Computed values

r2SCAN predicts that LuAu₂ [I4/mmm] has a unit cell volume of 119.3 Å³, a number of atoms in the cell of 6 and a volume per atom of 19.88 Å³. PBE gives Ta2CO [P-6m2] a cell volume (4 atoms) of 45.66 Å³. r2SCAN gives BaZn(CO₃)F₂ [P6₃/m] a cell volume (Z = 2) of 200.2 Å³. r²SCAN+SOC gives Ti₂Ge [P6̄2m] a unit cell volume (9 atoms) of 146.2 Å³ and a volume per atom of 16.24 Å³.